DFT results

SCAN run on NaSrAlF6 (space group P312) (remark: doubtful: it includes the strain energy of another functional's geometry) finished: formation enthalpy = -3.79 eV/atom